When Ba8Ru4TaW3O24 in Pm-3m is calculated with r2SCAN meta-GGA, the modulus of rigidity is 87 GPa and the Young's modulus (Y) is 223 GPa. We ran r2SCAN meta-GGA on terbium indium germanide (Tb2InGe2) in P4/mbm and found that its modulus of rigidity is 37.3 GPa, its Young's modulus (Y) is 96.0 GPa, its Poisson ratio (ν) is 0.29, its calculated density is 8.42 g/cc, its bulk modulus under hydrostatic loading is 73.7 GPa and its universal elastic anisotropy index is 0.69. When Ba2MgBiAs in Cmc21 is calculated with r²SCAN+rVV10, the modulus of rigidity is 20.3 GPa, the Young's modulus (Y) is 50.9 GPa, the Poisson ratio (ν) is 0.26, the calculated density is 5.38 g/cc, the bulk modulus under hydrostatic loading is 34.4 GPa and the universal elastic anisotropy index is 0.47. When La5BiSe4 in Immm is calculated with r²SCAN+rVV10, the modulus of rigidity is 35.0 GPa, the Young's modulus (Y) is 90.0 GPa, the Poisson ratio (ν) is 0.28, the calculated density is 6.80 g/cc, the bulk modulus under hydrostatic loading is 69.5 GPa and the universal elastic anisotropy index is 2.7. We ran r²SCAN+rVV10 on C32H20N4 in P-1 and found that its modulus of rigidity is 4.9 GPa, its Young's modulus (Y) is 13.2 GPa, its Poisson ratio (ν) is 0.33, its calculated density is 1.36 g/cc, its bulk modulus under hydrostatic loading is 10.8 GPa and its universal elastic anisotropy index is 3.4. When lithium copper cobalt oxide (Li2CuCo2O6) in C2/m is calculated with r2SCAN meta-GGA, the modulus of rigidity is 66 GPa and the Young's modulus (Y) is 167 GPa. When Sr2Si5N8 in Pnma is calculated with r2SCAN meta-GGA, the modulus of rigidity is 103 GPa and the Young's modulus (Y) is 256 GPa. We ran DFT (PBEsol) on Chevrel-phase Mo3Te4 and found that its modulus of rigidity is 16 GPa and its Young's modulus (Y) is 44 GPa. We ran r²SCAN+rVV10 on gold aluminum telluride (Au2AlTe3) in Cc and found that its modulus of rigidity is 13.2 GPa, its Young's modulus (Y) is 37.0 GPa, its Poisson ratio (ν) is 0.40, its calculated density is 7.52 g/cc, its bulk modulus under hydrostatic loading is 60.0 GPa and its universal elastic anisotropy index is 1.5. We ran r2SCAN meta-GGA on Cu2GeS3 in Fdd2 and found that its modulus of rigidity is 36.6 GPa, its Young's modulus (Y) is 95.7 GPa, its Poisson ratio (ν) is 0.31, its calculated density is 4.48 g/cc, its bulk modulus under hydrostatic loading is 82.1 GPa and its universal elastic anisotropy index is 0.77. In experiments on Cu2GeS3 (tetragonal ZnS-type), the density is 4.43 g/cm³ (X-ray). We ran r2SCAN meta-GGA on ScYO2S in P4mm and found that its modulus of rigidity is 38.7 GPa, its Young's modulus (Y) is 104 GPa, its Poisson ratio (ν) is 0.34, its calculated density is 3.86 g/cc, its bulk modulus under hydrostatic loading is 106 GPa and its universal elastic anisotropy index is 2.9. We ran r2SCAN meta-GGA on Ti2Sn3O10 in Cmm2 and found that its modulus of rigidity is 105 GPa and its Young's modulus (Y) is 271 GPa.